Simulation summary

Compound, Symmetry, System, Functional, Remark, Result, measured
KHC3O2, P21/c, -, HSE06, -, calculated energy band gap 2.75 eV, -
"CuBr(100) [F-43m] on a GaAs(100) [F-43m] substrate, fit 2", -, -, r2SCAN+rVV10, not checked against measurements, valence band offset (CuBr relative to GaAs) 0.69 eV; conduction band offset (CuBr relative to GaAs) 0.64 eV, "the interface of GaAs with CuBr: valence band offset 0.85 eV (GaAs's edge is the higher, photoemission), conduction band offset 0.74 eV (in size, photoemission)"
In2BC2, I4/mmm, -, HSE06, -, lowest zone-center optical phonon frequency (negative if imaginary) 90.62 cm-1, -
KGdGe2O6, C2/c, -, r2SCAN shifted to the HSE06 gap, -, 589 nm refractive index for polarization 14° off the c-axis 1.73; refractive index nb at 589 nm 1.77; real part of the refractive index at 589 nm with the electric field 28° off the a axis 1.77, -
Sr2FeCuSn4, Amm2, -, r2SCAN, -, incompressibility 53 GPa, -
RbW3Cl9, P-3, -, r2SCAN+U and HSE06, -, wavenumber of the most intense infrared band 263 cm-1; integrated molar absorption coefficient of the strongest IR band 285 km/mol; total integrated IR intensity 1026 km/mol; highest infrared-active longitudinal optical mode frequency 327 cm-1, -
TlAgS, Pnma, mobile electrons, HSE06 with spin–orbit coupling, -, Seebeck coefficient α for a doping density of 1e+18/cm³ at 600 K -487 uV/K; Seebeck coefficient α for a doping density of 1e+19/cm³ at 600 K -290 uV/K; Seebeck coefficient α for a doping density of 1e+20/cm³ at 600 K -114 uV/K, -
Y5Au4Al, P4/mmm, -, r2SCAN, -, product of resistivity and electron mean free path along the least favourable axis 22.4 ×10⁻¹⁶ Ω m², -
rutile HfO2, -, vacancy on the Hf sublattice (V_Hf), r2SCAN with HSE06 band edges, further charges may be stable, number of unpaired electrons (q = +1) 1; number of unpaired electrons (q = -4) 0.00, -
Cr2Rh3Ir4, C2/m, -, r2SCAN, -, mean Bader atomic volume of chromium 9.1 Å³; mean Bader atomic volume of rhodium 13.9 Å³; mean Bader atomic volume of iridium 16.0 Å³, -
Y6CoNi, Pmc21, -, r2SCAN, -, plasma frequency 1.27 eV; RMS Fermi velocity 1.43 ×10⁵ m/s; ρλ 48.8 ×10⁻¹⁶ Ω m²; lowest plasma frequency ωp 1.11 eV; plasma frequency along the direction where it is highest 1.40 eV; ρλ along the most favorable axis 40.1 ×10⁻¹⁶ Ω m², -
ScIr3B4, P63/m, -, r2SCAN, -, electronic density of states at the Fermi level N(EF) 0.11 per eV per atom, -
K2NaAgF4, P2/m, -, r2SCAN shifted to the HSE06 gap, -, direct absorption edge (α = 1 μm⁻¹) 5.38 eV; calculated energy difference ΔE (absorption onset minus band gap) 0.85 eV; direct absorption edge (α = 10 μm⁻¹) 7.39 eV; α at 589 nm (direct transitions only) 0.00 per μm; theoretical maximum power conversion efficiency of a 0.5 μm thick solar cell from direct absorption 0.0 %, -
Cs3RbCu2As2, Pm, -, r2SCAN+rVV10, -, energy separation between the two highest valence bands 0.58 eV, -
Ho5S7, C2/m, -, r2SCAN, -, electron-phonon resistivity at 300 K 74.0 μΩ cm, -
non-crystalline 31.1B2O3·48.5SiO2·20.5P2O5, -, -, r2SCAN with HSE06's shift, a learned potential made the glass, calculated optical gap E_opt from Tauc extrapolation 7.715 eV; refractive index at 633 nm 1.483, -
Co8RhS8, Fm-3m, -, r2SCAN, -, upper limit of the phonon spectrum 475 cm-1; arithmetic mean of the phonon frequencies 281 cm-1; ΘD from the first moment of the phonon DOS 540 K; max. phononic bandgap width 30 cm-1; E_ZPE 52.3 meV per atom; specific heat at constant volume at 298 K 0.432 J/g·K, -
BaAgAu2Ga, I-4m2, -, r2SCAN, -, perceptual lightness L* 83; colour parameter a* -1; CIE 1976 b* coordinate 7; CIELAB chroma C* 7, -
Ti4C, R-3m, -, r2SCAN, -, magnetization M 0.00 μ_B/atom, -
chalcopyrite CuGaTe2, I-42d, -, r2SCAN, -, cell volume per atom 27.3 Å³/atom, -
K2S3O6, Pnma, -, r2SCAN, -, highest infrared-active longitudinal optical mode frequency 1271 cm-1, -
RaSr2Pb6As6, P-31m, -, PET-MAD-S 1.6 (machine-learned potential), -, lowest zone-center optical phonon frequency (negative if imaginary) 17.22 cm-1, -
Cr(SO4)F, P-1, -, r2SCAN+U, -, mean Bader atomic volume of chromium 7.6 Å³; mean Bader atomic volume of sulfur 3.3 Å³; mean Bader atomic volume of oxygen 14.4 Å³; mean Bader atomic volume of fluorine 13.2 Å³, -
Mg7In2Ga2, C2/m, -, r2SCAN, -, electronic density of states at the Fermi level N(EF) 0.32 per eV per atom, -
Sr2GeTe2S2, P21/m, -, r2SCAN+rVV10, -, calculated minimum direct band gap with spin-orbit coupling 0.90 eV, -
NaCl-type SrO, -, r2SCAN-optimized structure, DD-RSH-CAM with spin-orbit coupling, -, calculated min. direct gap 6.43 eV, "smallest direct gap 5.79 eV (NaCl type, single crystal, 2 K, direct gap at X point)"
HfPdCu, I4mm, -, PBEsol, -, second-order elastic constant C13 121.2 GPa; second-order elastic constant C33 310.4 GPa; second-order elastic constant C44 68.16 GPa; isotropic Poisson ratio (VRH) 0.336; longitudinal wave speed cL in a polycrystal 4.503 km s⁻¹; aggregate shear-wave velocity VS 2.239 km s⁻¹, -
CaAg3O4, Pm-3n, -, r2SCAN, -, rigidity modulus 26.4 GPa; Young modulus 74.4 GPa; Poisson coefficient 0.41; theoretical density 6.64 g cm⁻³; K 136 GPa; universal anisotropy factor AU 1.4, -
AlVTe2O8, P21/c, -, RPBE, it relaxed far from the starting structure, E_f -1.67 eV per atom, -
Ba4Ti3O10, Fmm2, mobile electrons, HSE06 with spin–orbit coupling, -, peak thermoelectric power factor per relaxation time at 300 K 8.6 ×10¹⁰ W/(m K² s); peak thermoelectric power factor per relaxation time at 600 K 18 ×10¹⁰ W/(m K² s); peak thermoelectric power factor per relaxation time at 900 K 37 ×10¹⁰ W/(m K² s), -
Cr6MnCoSn4, I4mm, -, PBEsol, doubtful, N(E) within ~0.4 eV of EF 1.065 states/eV per atom; maximum spin magnetic moment on a single atom 1.874 Bohr magnetons; alloy formation enthalpy from the P4mm parent compounds Cr3MnSn2 and Cr3CoSn2 -3.120 meV per atom; spin polarization around the Fermi energy 12.51 %, -
Pd(100) [Fm-3m]/Si(100) [Fd-3m], -, -, r2SCAN+rVV10, -, shortest interatomic distance across the interface 2.36 angstrom; interface dipole potential step ΔV 0.0141 eV, -